Computed values

Task: estimate the DFT-HSE06 result for the (11-20) C4NbTa2W surface in R3m (slab thickness = 7.8 Å) (remark: doubtful: it includes the strain energy of another functional's geometry).
Answer: surface energy 3.22 J/m²

Task: estimate the r2SCAN+U result for Br6InK2Pu in P2_1/c.
Answer: magnetisation 0.16 T

Q: What does DFT-PBEsol give for AlLu2O6Y in R-3?
A: The bulk modulus is 144 GPa.

Task: estimate the a dielectric-dependent hybrid + SOC result for LaAl0.5Y0.5O3/La0.5Bi0.5Ga0.75In0.25O3 on KTaO3(001).
Answer: hole barrier from the first layer into the second -0.575 eV, calculated first layer's gap 6.749 eV and calculated second layer's gap 3.977 eV

Q: What does a learned potential give for silicon magnesium oxynitride glass (Mg/(Si+Mg) = 0.3, N/(N+O) = 0.24)?
A: The density is 2.641 g/cm³, the number density is 79.283 atoms/nm³ and the mean coordination of the cations is 4.210.

Q: What does TASK give for a (010) slab of As2Ga3P (t_film ≈ 10 Å, surface ∥ parent {10-10}_hex, Bi replacing the outermost As)?
A: The work function is 3.08 eV.

Q: What does r2SCAN + SOC give for hole carriers in CaCr2O8Sr in I-4m2 (remark: The holes are so heavy that they may hop rather than move in bands, which the calculation assumes)?
A: The highest power factor over relaxation time (300 K) is 18 ×10¹⁰ W/(m K² s), the highest power factor over relaxation time (600 K) is 35 ×10¹⁰ W/(m K² s) and the highest power factor over relaxation time (900 K) is 39 ×10¹⁰ W/(m K² s).

Q: What does r2SCAN with HSE06 band edges give for Ge on Sn's site in half-Heusler ZrNiSn in F-43m (in the growth that favours it most)?
A: The formation energy with Fermi level in mid gap is 0.20 eV.

Q: What does DFT-r2SCAN give for Ga2NiRhSr in I-4m2?
A: The quadrupole coupling size (Ga) is 12.3 MHz and the highest NQR line (Ga) is 6.84 MHz.

Task: estimate the r2SCAN+rVV10 with HSE06 band edges result for Te vacancy in CdZnTe2 in I-42d.
Answer: zero phonon line (hole capture at charge +1) 1.08 eV and classical barrier to nonradiative capture (hole capture at charge +1) 0.01 eV

Q: What does DFT-r2SCAN give for an In_i⁰ center in Ga2In2S3Te in Pm (32-atom supercell)?
A: The calculated widest gap near the Fermi level is 0.394 eV and the calculated gap between filled and empty levels is 0.000 eV.

Task: estimate the PET-MAD-S 1.6 (machine-learned potential) result for BaSrIn in F-43m.
Answer: formation energy -0.37 eV per atom

Q: What does PET-OMAD-S (machine-learned potential) give for Mo2PSi in P2_1/c (2/2 SL)?
A: The formation energy is -0.50 eV per atom.

Q: What does DFT-r2SCAN give for Au5Mg4Zn in P4/mmm?
A: The nearest neighbours (Au–Zn) is 2.75 Å and the nearest neighbours (Mg–Au) is 2.82 Å.

Task: estimate the DFT-HSE06 result for MnO6RhSn in P4_2nm.
Answer: calculated band gap 1.56 eV

Q: What does r2SCAN+rVV10 give for SbTm3 in P4_2/n?
A: The permittivity at 633 nm (ε1) is -0.72 and the permittivity at 633 nm (ε2) is 14.

Task: estimate the DFT-r2SCAN result for Er5Ga3 on AlN(000-1).
Answer: interface energy 0.90 J/m²

Q: What does DFT-r2SCAN give for Au2CuGaZn2 in P-3m1?
A: The calculated band gap is 0.00 eV.

Task: estimate the DFT-r2SCAN result for Ag2EuS4Si in I222.
Answer: mean electron effective mass 0.32 electron masses

Q: What does r2SCAN+rVV10 give for AsGe2La6Se3 in C2/m?
A: The mean interband ε2 from 800 to 2500 nm is 6.0.

Q: What does DFT-r2SCAN give for LaAg10Zn2 in Fmmm?
A: The states at the Fermi level is 0.36 per eV per atom.

Task: estimate the r2SCAN+rVV10 result for Sb3SeI7 in P3m1.
Answer: energy above hull 16 meV/atom, cohesive energy 2.28 eV/atom, density 5.21 g/cm³ and formation energy with spin-orbit coupling -0.336 eV/atom

Q: What does PET-OMat-S (machine-learned potential) give for ScPS in P4/nmm (on the lattice of ScAsS) (remark: without LO-TO splitting)?
A: The highest zone-center phonon frequency is 252 cm⁻¹.

Q: What does DFT-r2SCAN give for LaRhCu4 in Cmmm?
A: The shear modulus is 51.8 GPa, the Young's modulus is 137 GPa, the Poisson ratio is 0.32, the density is 8.79 g/cm³, the hydrostatic bulk modulus is 128 GPa and the universal anisotropy index is 0.24.